Formula & Symmetry & Case & Method & Remark & Result & experimental value \\
\hline
Mn$_{2}$Ga$_{3}$ & P4/m, tetragonal & - & PBEsol+DMFT at 600 K with a fixed double counting & - & magnetic-ion character at the poorer band edge in DMFT, set to 0 if gapless or if a wide band determines the gap 0.00 %; mean long-time local moment on manganese in dynamical mean-field theory 2.83 μB & - \\
Y$_{2}$Fe$_{3}$CoGe$_{4}$ & C222, orthorhombic & - & DFT (PBEsol) & - & total magnetic moment per atom 0.07 Bohr magnetons per atom & - \\
Ba2MoO5 & Pna21 & at 600 K & r2SCAN meta-GGA & - & lattice heat conductivity 0.99 W m⁻¹ K⁻¹; isotope-pure lattice thermal conductivity (LTC) 0.99 W m⁻¹ K⁻¹; phonon thermal conductivity for a grain size of 100 nm 0.94 W m⁻¹ K⁻¹; lattice contribution to the thermal diffusivity 0.39 mm²/s; isochoric volumetric heat capacity 2.51 MJ/(m³ K); heat-capacity-weighted phonon–phonon linewidth in per cent of frequency 7.8 & - \\
Re$_{2}$O$_{5}$(SO$_{4}$)$_{2}$ & Pbcm, orthorhombic & - & r2SCAN+rVV10 shifted to the HSE06 gap & - & refractive index n$_{a}$ at 589 nm 2.06; n (E ∥ b, λ = 589 nm) 2.09; c-axis refractive index at 589 nm 2.14 & - \\
Hg$_{3}$Se$_{2}$Te & P31m, trigonal & - & DFT (PBEsol) & - & computed band gap E$_{g}$ 0.00 eV & - \\
Cu$_{2}$Hg$_{3}$P$_{10}$ & R3m, rhombohedral & - & r2SCAN meta-GGA & - & calculated density 5.91 g/cm³; decomposition energy (negative if stable) 8 meV per atom; E$_{coh}$ 2.96 eV/atom & - \\
GaB$_{2}$As$_{3}$ & Imm2, orthorhombic & - & MACE-MPA-0 (machine-learned potential) & - & mean atomic volume 16.4 Å^3/atom & - \\
BaV$_{2}$F$_{7}$ & P2$_{1}$/c, monoclinic & - & r2SCAN+U & - & electron effective mass along b 33 m_e & - \\
FeSi-type osmium monosilicide & P2$_{1}$3, cubic & (100) surface plane, top layer Os, then Si & r2SCAN meta-GGA & - & change in distance of the outermost Os atoms from the slab midplane on relaxation -0.34 Å & - \\
Sr$_{2}$PdCuP$_{2}$ & P-6m2, hexagonal & - & r2SCAN meta-GGA & metallic, and in good metals electrons carry most of the heat & Pugh's ductility index (B/G) 1.74; longitudinal acoustic velocity 5.06 km/s; transverse speed of sound 2.88 km/s; average speed of sound 3.21 km/s; θ$_{D}$ 344 K; κ$_{L}$,min 0.78 W m⁻¹ K⁻¹ & - \\
YBO2Se & Cmc21 & F on Se's site & r2SCAN with HSE06 band edges & further charges may be stable & unpaired electron number in the q = +1 state 0.00; unpaired electron number in the q = 0 state 1 & - \\
CoNi$_{4}$PdB$_{2}$ & Pmn2$_{1}$, orthorhombic & double counting: fixed, bands: r2scan, kelvin: 600 & r2SCAN+DMFT at 600 K with a fixed double counting, paramagnetic & - & paramagnetic DMFT band gap 0.0 eV; largest long-lived local moment along one axis in paramagnetic DMFT 0.56 μB; largest DMFT instantaneous local moment m$_{inst}$ along the spin quantisation axis 1.50 μB & - \\
amorphous Si4O5N2 & - & Cu on Si's site, mean over sites & HSE06 hybrid DFT & this method failed its lab check in oxides; a learned potential made the glass; HSE06 spreads holes too much in silica; only 1 of 6 sites gave a value & Anderson effective correlation energy U for the -1 charge state 1.19 eV & - \\
SrCuP$_{2}$ & Fmm2, orthorhombic & - & r2SCAN meta-GGA & - & mean atoms-in-molecules (AIM) charge on Sr 1.42 e; mean atoms-in-molecules (AIM) charge on Cu 0.25 e; mean atoms-in-molecules (AIM) charge on P -0.83 e & - \\
Mn$_{2}$NbAl & Fm-3m, cubic & - & r2SCAN + SOC & - & magnetic polarization J (spin only) 1.02 T & - \\
tetragonal barium titanate & - & - & LAK & - & unit-cell edge length a 3.996 Å; lattice parameter c 4.210 Å & a = 3.99, c = 4.03 Å (tetragonal perovskite) \\
LaSbS & P4/nmm, tetragonal & - & DFT (PBEsol) & doubtful & density of states N(E) averaged over approximately E$_{F}$ ± 0.4 eV 0.126 states/eV per atom & - \\
Bi$_{2}$OF$_{4}$ & C2/c, monoclinic & - & HSE06 hybrid DFT & - & computed E$_{g}$^dir 5.83 eV & - \\
GeSn$_{4}$S$_{5}$ & R-3m, rhombohedral & - & r2SCAN meta-GGA & - & mean atomic volume 23.5 Å^3/atom & - \\
Sr2MgBi2 & Cmc21 & - & r2SCAN + SOC & The undoped crystal's own electrons and holes change the coefficient by 10 μV/K or more up to 10¹⁸ per cm³ at 600 K and up to 10¹⁹ at 900 K, and the second set's often at heavier doping and lower temperature too. Those values hang on the gap, and on giving electrons and holes the same relaxation time. r2SCAN usually makes a gap too narrow. HSE06 gives these bands a gap of 0.47 eV & intrinsic thermopower at 600 K with a scattering rate proportional to the density of states -216 uV/K; intrinsic thermopower at 900 K with a scattering rate proportional to the density of states -170 uV/K & - \\
Ac$_{2}$GaAlO$_{6}$ & Fm-3m, cubic & - & r2SCAN meta-GGA & - & highest O NQR frequency 0.858 MHz & - \\
Y$_{3}$CuGeSe$_{7}$ & P6$_{3}$, hexagonal & F on the Se site (FSe), site 6c at 0.11 0.26 0.45, in the growth that favours it most & r2SCAN with HSE06 band edges & - & formation energy for E$_{F}$ in the middle of the band gap 1.58 eV & - \\
RaMn(PO$_{4}$)$_{2}$ & C2/m, monoclinic & - & r2SCAN+U shifted to the HSE06 gap & - & zero-frequency electronic refractive index 1.88; optical permittivity ε$_{opt}$ 3.54; RI at 589 nm 1.95; birefringence Δn at long wavelengths 0.043; birefringence at 589 nm 0.059; Abbe number V$_{d}$ 16 & - \\
ZnSiN2 & I-42d & - & PET-OMat-S+D3(BJ) (machine-learned potential) & - & mean atomic volume 10.3 Å^3/atom & - \\
Mg$_{2}$NiCr$_{3}$S$_{8}$ & R-3m, rhombohedral & - & r2SCAN meta-GGA & - & Ni 3d projected DOS at the Fermi level (states/eV per Ni atom) 0.59; Cr 3d projected DOS at the Fermi level (states/eV per Cr atom) 0.039; S 3p projected DOS at the Fermi level (states/eV per S atom) 0.17 & - \\
AgScCr$_{2}$O$_{8}$ & I-4m2, tetragonal & - & r2SCAN meta-GGA & - & largest linear electro-optic coefficient 15.7 pm/V; max. electro-optic FOM (n³r) 209 pm/V; highest n³r normalized by the relative permittivity in the field direction 10.8 pm/V & - \\
HfTiZn$_{4}$Al$_{6}$ & I-42m, tetragonal & - & HSE06 hybrid DFT & - & density of states N(E) averaged over approximately E$_{F}$ ± 0.4 eV 0.345 states/eV per atom & - \\
cubic LaPb$_{3}$(111) grown on cubic Li$_{2}$S(111) & - & - & r2SCAN+rVV10 & - & shortest nearest-neighbor distance across the interface 2.94 Å; interfacial dipole energy 1.04 eV & - \\
MnThBr$_{6}$ & P-31m, trigonal & - & r2SCAN+U+rVV10 & - & magnitude of the Mn spin magnetic moment with spin-orbit coupling 4.55 μB & - \\
Y$_{2}$Mg$_{2}$O$_{5}$ & R32, rhombohedral & - & r2SCAN meta-GGA & - & computed band gap E$_{g}$ 2.84 eV & - \\
La$_{3}$Pd$_{2}$Ge$_{2}$ & Immm, orthorhombic & - & r2SCAN meta-GGA & - & E$_{f}$ -0.92 eV/atom & - \\
LiRhS2 & P-3m1 & - & r2SCAN+D3(BJ)-ATM & - & mean atomic volume 15.4 Å^3/atom & - \\